r²SCAN predicts that CsAuSi2Br6 [Pa-3] has a volume of the conventional unit cell (Z = 4) of 1368 Å³ and a volume per atom of 34.19 Å³.

PET-OMAD-S (machine-learned potential) predicts that Ag2HgSnS2Se2 [P1] has a volume of the conventional unit cell (Z = 2) of 408.6 Å³.